Calculated properties

crystal, symmetry, system, theory, remark, result
K2NaPaTe4, P2/m, -, r²SCAN+rVV10, -, NN Pa–Te separation 2.93 Å; NN Na–Te separation 3.18 Å; NN K–Te separation 3.40 Å
ZrTi2ZnIn2, I4/mmm, -, PET-OMat-S (machine-learned potential), without LO-TO splitting, maximum zone-center phonon frequency (no LO-TO splitting) 242 cm^-1
BaSrLuSi2O2S4F3, P-4m2, -, HSE06, -, calculated smallest direct gap 4.11 eV; bandgap calculated with spin–orbit coupling (SOC) 4.09 eV
Sc2O2(SeO3), P21/c, at 600 K, r2SCAN, -, lattice thermal conductivity (κ_l) along [100] 2.0 W/mK; κ_lat (b axis) 2.3 W/mK; phonon thermal conductivity parallel to c 2.0 W/mK
PtSeO₄, Cmcm, -, LDA, without LO-TO splitting, maximum zone-center phonon frequency (no LO-TO splitting) 778 cm^-1
Ba₂SbSnAs, P2₁/m, -, PBEsol, -, formation enthalpy -0.8 eV per atom
La₄Ir₃, C2/m, -, r2SCAN, -, interband part of Im ε(ω) at a photon energy of 0.5 eV 34; interband part of Im ε(ω) at a photon energy of 0.75 eV 22; interband part of Im ε(ω) at a photon energy of 1 eV 24; interband part of Im ε(ω) at a photon energy of 1.25 eV 23; interband part of Im ε(ω) at a photon energy of 1.5 eV 17; interband part of Im ε(ω) at a photon energy of 2 eV 14
CaF2, Fm-3m, O on F's site next to a vacancy of F, HSE06, the host may rearrange around O_F–v_F(+2), (+2/+1) CTL above the VBM 1.64 eV; (+2/+1) CTL below the CBM 7.81 eV
Sc₄Ru₂PtIn, R3̄m, -, r2SCAN, -, real part of the dielectric function at 633 nm -0.53; ε_2 at 633 nm 11
Ba2MoO5, P1, -, r2SCAN, -, electronic dielectric constant 3.33; ionic permittivity 6.57; index of refraction 1.82; n_max − n_min 0.062; electronic zero-frequency reflectivity R(0) 0.085; electronic polarizability 16.2 Å³ per formula unit
RbMgH₂F, P4/mmm, -, r²SCAN shifted to the HSE06 gap, -, refractive index in the long-wavelength limit 1.66; electronic dielectric constant 2.77; index of refraction n for 589 nm light 1.69; zero-frequency electronic birefringence Δn(0) 0.073; birefringence Δn at 589 nm 0.085; constringence 35
KCO₂N₅, P2₁/c, -, r²SCAN shifted to the HSE06 gap, -, refractive index in the long-wavelength limit 1.69; electronic dielectric constant 2.87; index of refraction n for 589 nm light 1.74; zero-frequency electronic birefringence Δn(0) 0.436; birefringence Δn at 589 nm 0.494; constringence 21